Computed values

Task: estimate the r2SCAN with HSE06 band edges result for O on P's site in zinc-blende GaP [F-43m] (in the growth that favours it most).
Answer: formation energy with Fermi level in mid gap 2.27 eV

Q: What does r2SCAN with HSE06 band edges give for C substituting for P (C_P) in SrSi7P10 [P1] (Wyckoff position 1a at (0.35, 0.43, 0.25), chemical potentials most favourable to the defect)?
A: The formation energy with Fermi level in mid gap is 1.53 eV.

Task: estimate the r2SCAN with HSE06 band edges result for Hg vacancy in Mg2HgS3 [Fdd2] (in the growth that favours it most) (remark: further charges may be stable).
Answer: formation energy with Fermi level in mid gap 2.12 eV

Task: estimate the r2SCAN with HSE06 band edges result for Zr on Sc's site in Sr2ScTaO6 [P21/c] (in the growth that favours it most) (remark: further charges may be stable).
Answer: formation energy with Fermi level in mid gap -1.84 eV

Task: estimate the r2SCAN+rVV10 with HSE06 band edges result for a native K interstitial (K_i) in K3Ag3As2 [R-3m] (growth conditions giving the lowest defect formation energy).
Answer: formation energy with Fermi level in mid gap 1.53 eV

Task: estimate the r2SCAN with HSE06 band edges result for Mg substituting for Al (Mg_Al) in kyanite-type Al2GeO5 (2i site at (0.45, 0.71, 0.7), under the growth conditions most favorable for the defect) (remark: further charges may be stable).
Answer: formation energy with Fermi level in mid gap 0.24 eV

Q: What does r2SCAN with HSE06 band edges give for Mg on In's site in Cu3In2GaSe6 [C2] (site 2a at 0 0.5 0, in the growth that favours it most)?
A: The formation energy with Fermi level in mid gap is 0.24 eV.

Task: estimate the r2SCAN with HSE06 band edges result for H at an interstitial site (H_i) in AgCu2PS4 [Pmn2_1] (growth conditions giving the lowest defect formation energy).
Answer: formation energy with Fermi level in mid gap 1.85 eV

Q: What does r2SCAN with HSE06 band edges give for Li substituting for Mg (Li_Mg) in Mg2SnGeN4 [Pmn2_1] (chemical potentials set by the host's decomposition products) (remark: further charges may be stable)?
A: The formation energy with Fermi level in mid gap is 1.85 eV.

Q: What does r2SCAN with HSE06 band edges give for H at an interstitial site (H_i) in AgZnVO4 [I-4] (chemical potentials set by the host's decomposition products)?
A: The formation energy with Fermi level in mid gap is 1.15 eV.

Q: What does r2SCAN+rVV10 with HSE06 band edges give for Al substituting for Mg (Al_Mg) in MgCdSe2 [P3m1] (growth conditions giving the lowest defect formation energy)?
A: The formation energy with Fermi level in mid gap is -0.29 eV.

Q: What does r2SCAN with HSE06 band edges give for an Y antisite on the Ga site (Y_Ga) in Y4Ga2O9 [P2_1/c] (Wyckoff position 4e (0.09, 0.67, 0.39), at the chemical potential limit most favorable to the defect)?
A: The formation energy with Fermi level in mid gap is 0.93 eV.